Calculated properties

compound	space group	system	experimental value	functional	remark	result
beta-GaSe	P63/mmc	-	density = 5.03 g/cm³ (hexagonal)	optB86b-vdW	-	crystallographic density Dx 4.94 g/cm^3; formation energy ΔEcp relative to the most competing phases -68 meV per atom
NaBa3P	P63/mmc, no. 194	-	-	PET-OMat-S (machine-learned potential)	-	incompressibility 10 GPa
I4/mcm Mo5Si3(101) on P63mc AlN(11-20)	-	-	-	r2SCAN+rVV10	-	shortest distance across the interface 1.83 Å; interface dipole 0.705 eV
Ca3PtGa3	C2/m, no. 12	-	-	DFT (r2SCAN)	-	hyperbolic bandwidth 0.00 eV; average interband ε₂ between 800 and 2500 nm 27
Cu3InTiTe4	P21/m	-	-	r2SCAN with spin–orbit coupling	-	valence-band spin splitting Δv 0.00 meV; spin-splitting coefficient αVB 0.00 eV Å; magnitude of the conduction-band spin splitting 0.00 meV; coefficient α of the linear-in-k spin splitting in the conduction band 0.00 eV Å
Ba3SrMg4F16	Cm	-	-	DFT (r2SCAN)	-	barium 5p occupation number per atom 5.9; barium 5p band centre (filled states only, valence band top at zero) -8.27 eV; fluorine 2p occupation number per atom 5.8; fluorine 2p band centre (filled states only, valence band top at zero) -1.17 eV
Ba2InRuO6	P-3m1	-	-	r2SCAN shifted to the HSE06 gap	-	RI at 589 nm (polarization ⊥ c) 2.35; refractive index along the c axis at 589 nm 2.39
RhTeBr	P3m1, no. 156	2D sheet, 3L	-	MGGAC	doubtful	surface ionization potential 4.8 eV
Tl4VCl7	C2/m, no. 12	-	-	hybrid DFT (HSE06)	-	theoretical minimum direct band gap 2.07 eV; theoretical band gap with SOC 2.07 eV
TiNiCuAl	Imm2, no. 44	-	-	BLYP	-	near-Fermi-level density of states (DOS, window half-width ≈ 0.4 eV) 0.531 states/eV per atom
GeSbTeSe glass (atomic ratio Ge:Sb:Te:Se = 14:9:71:6)	-	-	-	r2SCAN with HSE06's shift	a learned potential made the glass; this method failed a lab check: Tauc gap, between like materials	theoretical E_Tauc 0.618 eV
V2Co3Si	P63/mmc, no. 194	-	-	DFT (r2SCAN)	-	cell volume per atom 12 A^3/atom
K2C3O3N3H	Cmcm, no. 63	-	-	DFT (r2SCAN)	-	ω_max 3387 1/cm; highest longitudinal-optic mode frequency at the Brillouin zone centre 3387 1/cm; arithmetic mean of the phonon frequencies 712 1/cm; first-moment Debye temperature 1366 K; max. phononic bandgap width 1672 1/cm; energy of zero-point lattice vibrations 132.4 meV per atom
HfNiRhIn	F-43m	-	-	DFT (r2SCAN)	-	Hf-5d N(EF) per eV per Hf atom 0.40; Ni-3d N(EF) per eV per Ni atom 0.48; Rh-4d N(EF) per eV per Rh atom 0.48; In-5s N(EF) per eV per In atom 0.020; In-5p N(EF) per eV per In atom 0.25
B2NAs	P-4m2, no. 115	+1.6% uniaxial deformation along [001]	-	CAM-B3LYP	-	theoretical lowest direct bandgap 3.898 eV
Rb2LiBiCl6	Fm-3m	-	-	hybrid DFT (HSE06)	-	theoretical E_gap 4.6 eV
Ba4Nb3O10	I4/mmm, no. 139	-	-	DFT (r2SCAN)	-	average on-site IFC (Ba) 99 N/m; average on-site IFC (Nb) 369 N/m; average on-site IFC (O) 152 N/m
Ge11C5	P3m1, no. 156	-	-	hybrid DFT (HSE06)	-	theoretical E_gap 0.0 eV
Mg5CdS6	C2/m	-	-	DFT (r2SCAN)	-	main Raman peak position 223 1/cm; area % of the strongest Raman peak 14; Raman efficiency (strongest line) 28 ×10⁻⁹ per cm per sr; Raman efficiency summed over all modes 190 ×10⁻⁹ per cm per sr; mean ε∞ 5.28
BaSr4Ca2	C2/m	-	-	DFT (r2SCAN)	-	second-order elastic constant C11 14.7 GPa; second-order elastic constant C12 11.8 GPa; second-order elastic constant C13 8.8 GPa; second-order elastic constant C22 22.1 GPa; second-order elastic constant C23 3.1 GPa; second-order elastic constant C33 24.4 GPa
FrCrTe2	R3m, no. 160	-	-	r2SCAN+rVV10	-	conduction-band effective mass 1.20 m₀
K3AuGe4	Pmmn, no. 59	CB electrons	-	HSE06 with spin–orbit coupling	-	S at carrier concentration 1e+18 cm⁻³ and T = 600 K -601 μV/K; S at carrier concentration 1e+19 cm⁻³ and T = 600 K -404 μV/K; S at carrier concentration 1e+20 cm⁻³ and T = 600 K -218 μV/K; S at carrier concentration 1e+21 cm⁻³ and T = 600 K -69 μV/K
ZnInAlSe4	I-4, no. 82	CB electrons	-	r2SCAN with spin–orbit coupling	-	S at carrier concentration 1e+18 cm⁻³ and T = 600 K -378 μV/K; S at carrier concentration 1e+19 cm⁻³ and T = 600 K -192 μV/K; S at carrier concentration 1e+20 cm⁻³ and T = 600 K -75 μV/K
Ag2HgSiSe2S2	C2, no. 5	-	-	DFT (r2SCAN)	-	max. EO coefficient rij 16.4 pm/V; maximum n³r 351 pm/V; maximum n³r/ε with ε along the applied field 24.7 pm/V